Formula	Symmetry	Method	Remark	Enthalpy of formation [eV per atom]	experimental value
NaH3Se2O6	P21/c	revPBE	it relaxed far from the starting structure	-0.92	formation enthalpy -1316.6 kJ/mol (single crystal, 298.15 K, solution/reaction calorimetry)
Ca1 Ni10 Y1	Pmmm	DFT (r2SCAN)	-	-0.19	-
In2Sn2IBr5	Cm	DFT-PBEsol	-	-0.79	-
Fr1 Gd1 S3 Zn1	Cmcm	r²SCAN+rVV10	-	-1.74	-